Task: estimate the r2SCAN result for HfRh3Al2 (space group P4/mmm).
Answer: bare plasma frequency ωpl 5.00 eV, r.m.s. Fermi speed 6.36 ×10⁵ m/s, figure of merit ρ0λ 14.1 ×10⁻¹⁶ Ω m², smallest intraband plasma frequency 4.59 eV, largest principal value of ωp 5.74 eV and ρ × λ (best axis) 11.5 ×10⁻¹⁶ Ω m²

Task: estimate the r2SCAN result for Rb4K2In2O5 (space group C2/m).
Answer: average Bader volume of Rb 26.5 Å^3, average Bader volume of K 20.3 Å^3, average Bader volume of In 21.5 Å^3 and average Bader volume of O 19.1 Å^3

Task: estimate the r2SCAN+rVV10 result for palladium selenite (space group C2/m, monoclinic) (at 300 K).
Answer: κph 4.3 W/(m·K), lattice thermal conductivity κl in the absence of isotopic disorder 4.4 W/(m·K), lattice thermal conductivity κL for 100 nm grains 3.3 W/(m·K), thermal diffusivity α (lattice only) 2.0 mm²/s, heat capacity at constant volume (Cv) 2.16 MJ/(m³ K) and Cv-weighted anharmonic phonon linewidth as % of frequency 2.0

Q: What does r2SCAN+rVV10 with HSE06 band edges give for orthorhombic PbCl₂(101) with a trigonal Te(10-10) overlayer?
A: The valence band discontinuity ΔEv (positive if higher in Te) is 2.71 eV and the conduction band discontinuity ΔEc (positive if higher in Te) is -1.13 eV.

Task: estimate the HSE06 result for a PtSe(102) slab (space group P4₂/mmc, tetragonal) (outermost layer a half layer of Pt, subsurface PtSe₂, from the bulk band edges).
Answer: VBM depth below vacuum 5.93 eV

Task: estimate the r2SCAN result for the (001) surface of Cu5InSi2Se8 (space group P1).
Answer: surface formation energy 0.37 J m-2

Task: estimate the PBEsol result for Ge₁₃C (space group I-4m2, tetragonal) (-1% biaxial strain in the (001) plane).
Answer: min. optical phonon freq. at Γ (imag. as negative) 47.57 cm⁻¹

Q: What does r2SCAN give for Ti₂CoAg (space group P4/mmm, tetragonal)?
A: The magnitude of CQ(Co) is 16.2 MHz, the highest Co NQR frequency is 3.47 MHz, the principal component of the electric field gradient at the silver site is -2.45 ×10²¹ V/m² and the ηQ(Ag) is 0.00.

Task: estimate the r2SCAN+rVV10 result for rubidium copper trichloride (space group C2/c, monoclinic).
Answer: one-dimensional r.m.s. amplitude of vibration of rubidium atoms at 298 K 0.180 Å, one-dimensional r.m.s. amplitude of vibration of copper atoms at 298 K 0.141 Å and one-dimensional r.m.s. amplitude of vibration of chlorine atoms at 298 K 0.150 Å

Task: estimate the r2SCAN result for LaNi₄Cu (space group P-6m2, hexagonal).
Answer: shear modulus G 59.4 GPa, modulus of elasticity in tension 156 GPa, Poisson coefficient 0.31, theoretical density 8.51 g/cm^3, bulk modulus under hydrostatic loading 140 GPa and universal anisotropy index A^U 0.14

Task: estimate the HISS result for a SrCuMnTe₃(001) slab (space group P2₁/m, monoclinic) (9.0 Å film).
Answer: calculated band gap Eg 0.00 eV

Task: estimate the PBEsol result for wurtz-stannite MgCu₂SiS₄ (+1.5% biaxial strain in the (001) plane).
Answer: static dielectric constant 9.0

Q: What does HSE06 give for RbNa₂AcCl₆ (space group R3, rhombohedral)?
A: The calculated band gap Eg is 6.48 eV.

Q: What does r2SCAN give for Zr₃AuAl₃Si₂ (space group P-62m, hexagonal)?
A: The N(EF) is 0.58 per eV per atom.

Q: What does r2SCAN give for Zr₂TiV (space group Fm-3m, cubic)?
A: The per-atom electron population of the occupied Zr(4d) states is 3.2, the Zr 4d-band center vs. EF (occupied states) is -1.38 eV, the per-atom electron population of the occupied Ti(3d) states is 2.9, the Ti 3d-band center vs. EF (occupied states) is -0.96 eV, the per-atom electron population of the occupied V(3d) states is 3.8 and the V 3d-band center vs. EF (occupied states) is -1.33 eV.

Q: What does HSEsol give for VSn₂PtSe₈ (space group P3m1, trigonal) (+0.8% uniaxial strain along [0001])?
A: The total magnetic moment per atom is 0.09 Bohr magnetons per atom.

Q: What does LDA give for BaSrHgGe (space group F-43m, cubic)?
A: The average DOS within approximately ±0.4 eV of the Fermi level is 0.255 states/eV per atom.

Q: What does r2SCAN give for cesium carbonate (space group P6₃/mmc, hexagonal) (remark: elastically unstable)?
A: The elastic constant C11 is 60.1 GPa, the elastic constant C12 is 28.0 GPa, the elastic constant C13 is 19.9 GPa, the elastic constant C33 is 24.2 GPa and the elastic constant C44 is -12.2 GPa.

Q: What does PBEsol+DMFT give for TaPtCoAl (space group P4mm)?
A: The largest long-lived d-shell local moment in the paramagnetic state is 0.246 Bohr magnetons, the largest instantaneous d-shell magnetic moment is 1.401 Bohr magnetons and the quasiparticle mass enhancement is 1.303.

Q: What does r2SCAN with HSE06 band edges give for a substitutional niobium impurity at the zirconium site (Nb_Zr) in strontium hexafluorozirconate (space group Cmme, orthorhombic)?
A: The number of unpaired electrons in the +1 charge state is 0.00, the number of unpaired electrons in the 0 charge state is 1 and the number of unpaired electrons in the -1 charge state is 2.

Task: estimate the r2SCAN result for Ag₄ZrS₄ (space group I-42m, tetragonal).
Answer: per-atom electron population of the occupied Ag(4d) states 9.8, occupied Ag 4d band centre relative to the VBM -3.27 eV, per-atom electron population of the occupied Zr(4d) states 2.9, per-atom electron population of the occupied S(3p) states 4.8 and occupied S 3p band centre relative to the VBM -2.89 eV

Q: What does PBEsol give for Cr2NiAu3Pd2 (space group Fmmm)?
A: The enthalpy of mixing ΔH_mix from the P4/mmm end members CrAu₂Pd and CrNi₂Pd is 47.49 meV per atom, the Hill-averaged Poisson ratio is 0.328, the longitudinal sound speed in the polycrystalline material is 4.455 km/s, the polycrystalline transverse sound velocity is 2.255 km/s and the θD from elastic constants is 306.8 K.

Q: What does HSE06 give for Ca2Ir3O8 (space group C2/m)?
A: The largest absolute integrated magnetization in any Ir atomic sphere is 0.47 Bohr magnetons and the largest absolute integrated magnetization in any O atomic sphere is 0.20 Bohr magnetons.

Q: What does r2SCAN give for La₂TcO₆ (space group P2₁/c, monoclinic)?
A: The magnetization is 0.088 T.